Computed values

rhombohedral CsGdTe$_{2}$ (R-3m); r2SCAN+rVV10; total spin moment 0.00 μB/formula unit